Crystal  Symmetry  Theory  Remark  Result
chalcopyrite copper aluminum sulfide  -  PBE+D3(BJ)  -  cell volume V 289.6 Å³; number of atoms in the cell 16
WCo2Cl7  P2/c  r2SCAN+U+rVV10  -  unit cell volume 523.6 Å³; number of formula units Z 2; volume per atom 26.18 Å³
Ni2Fe2Ir3  Cmcm  PET-OMat-S (machine-learned potential)  -  unit cell volume (28 atoms) 357.3 Å³
AlScN2  P-4m2  MACE-MPA-0+D3(BJ) (machine-learned potential)  -  unit-cell volume 48.96 Å³; number of formula units Z 1; volume per atom 12.24 Å³
Ag2LaSb2  Cmcm  r2SCAN+rVV10  -  cell volume V 490.8 Å³; number of atoms in the cell 20; volume per atom 24.54 Å³
AlRh2Ca2  Immm  r2SCAN  -  unit cell volume 204.0 Å³; number of formula units Z 2
C8H8BrNO2  P2_1  r2SCAN+D3(BJ)-ATM  -  conventional cell volume (40 atoms) 415.8 Å³
La3P2S  Immm  AM05  -  conventional cell volume 312.2 Å³; number of formula units Z 2; volume per atom 26.02 Å³
niobium monophosphide (NbP)  I4_1md  r2SCAN  -  cell volume (8 atoms) 127.4 Å³
Pt19OsNi16Co4  I4  r2SCAN  -  unit cell volume (Z = 2) 1053 Å³
neptunium(III) fluoride (NpF3)  P6_3/m  HSE06  -  volume of the unit cell 129.6 Å³; number of formula units Z 2
Au5Hf3  P4/mmm  SevenNet-0 (machine-learned potential)  -  cell volume 152.1 Å³; number of formula units Z 1
WV2  I41/amd  r2SCAN  -  unit-cell volume 168.7 Å³; number of formula units Z 4
GaPb  I-4m2  PBE  -  unit cell volume (Z = 2) 105.7 Å³
tungsten tetraboride (WB4)  P6_3/mmc  HSE06  -  volume of the unit cell 81.80 Å³; number of formula units Z 2
Pd3Lu2Sr  P4/mmm  r2SCAN  -  unit cell volume (Z = 1) 130.7 Å³
Mn3CrO8  R-3m  r2SCAN+U+rVV10  -  unit cell volume (hexagonal axes) 376.9 Å³; number of atoms in the cell 36
alpha-diantimony trioxide  -  rev-vdW-DF2  -  conventional cell volume (80 atoms) 1368 Å³; volume per atom 17.10 Å³
Ti4GeSi3  P21/m  r2SCAN  -  unit cell volume (16 atoms) 240.5 Å³
ZnLiNaO2  P3m1  LDA  -  cell volume 51.22 Å³; number of formula units Z 1
half-Heusler CdLiSb  -  PBEsol  -  unit cell volume (12 atoms) 289.9 Å³
ZnNi3Si2  P6/mmm  MACE-MPA-0 (machine-learned potential)  -  cell volume V 80.17 Å³; number of formula units Z 1; volume per atom 13.36 Å³
Al3RhCu2  Cmmm  BLYP  -  volume of the unit cell 167.7 Å³; number of atoms in the cell 12; volume per atom 13.97 Å³
RuLa2LiO6  C2/m  HSE06  not the ground state  cell volume (20 atoms) 241.2 Å³